DFT results

According to DFT-HSE06, ScNi5 [Cmmm] (remark: doubtful) has a ΔH$_f$ of -0.28 eV/atom.

At the DFT-r2SCAN level, Ge3 P1 Pt4 Sr2 [#115] shows a ΔH$_f$ of -0.86 eV/atom.

According to DFT-r2SCAN, Bi1 Hf5 [#65] has a ΔH$_f$ of -0.06 eV/atom.

According to DFT-r2SCAN, RhIr3Si2 [Pmc21] has a ΔH$_f$ of -0.56 eV/atom.

At the DFT-r2SCAN level, Ta3S4 [P63/m] shows a ΔH$_f$ of -1.15 eV/atom.

According to DFT-HSE06, C6 Ta5 W1 [#21] has a ΔH$_f$ of -0.05 eV/atom.

At the r2SCAN+rVV10 level, As5 La7 P1 [#63] shows a ΔH$_f$ of -1.66 eV/atom.

At the DFT-r2SCAN level, Ca2Pd6BSb [R-3m] shows a ΔH$_f$ of -0.64 eV/atom.

At the r2SCAN+rVV10 level, Br6 Cd1 Sr2 [#147] shows a ΔH$_f$ of -1.93 eV/atom.

At the r2SCAN+U level, BaEuFe2O5 [P4/mmm] shows a ΔH$_f$ of -2.45 eV/atom.

According to r2SCAN+rVV10, SrLa3Te4 [Cmmm] has a ΔH$_f$ of -1.86 eV/atom.

According to MS-B86bl, Nb5Se2 [I4/mmm] (remark: doubtful: it includes the strain energy of another functional's geometry) has a ΔH$_f$ of -0.42 eV/atom.

At the RPA level, full-Heusler Mn$_2$VGa (structure relaxed at the r²SCAN level) (remark: from α-Mn) shows a ΔH$_f$ of -0.20 eV/atom.

At the DFT-PBEsol level, Cd2 Hg2 S1 Te3 [#47] shows a ΔH$_f$ of -0.19 eV/atom.

According to DFT (LDA), tongbaite (chrome carbide) has a ΔH$_f$ of -0.23 eV/atom. In experiments on Cr3C2 (Pnma), the formation enthalpy is -0.182 eV/atom (orthorhombic, 298 K).

At the DFT-r2SCAN level, F3 Pd1 Rb1 [#221] shows a ΔH$_f$ of -2.14 eV/atom.

At the optB86b-vdW level, La1 N2 O1 Ta1 [#46] (remark: doubtful: it includes the strain energy of another functional's geometry) shows a ΔH$_f$ of -2.18 eV/atom.

At the rMS-RPBEl level, Mo1 N2 Ta1 [#31] shows a ΔH$_f$ of -0.25 eV/atom.

According to DFT-r2SCAN, Co5 Cu7 [#65] has a ΔH$_f$ of 0.12 eV/atom.

At the r2SCAN+rVV10 level, Ag2 Cl8 Cs1 Tc1 [#2] shows a ΔH$_f$ of -1.11 eV/atom.

At the DFT-r2SCAN level, Ge1 O4 Ti1 [#65] shows a ΔH$_f$ of -2.60 eV/atom.

According to r2SCAN+D3(BJ), As1 Bi1 S3 Sb2 Te3 [#6] has a ΔH$_f$ of -0.15 eV/atom.

According to DFT-r2SCAN, B1 S4 Y5 [#87] has a ΔH$_f$ of -1.98 eV/atom.

According to PET-MAD-S 1.6 (machine-learned potential), Ac1 K1 Te2 [#194] has a ΔH$_f$ of -1.73 eV/atom.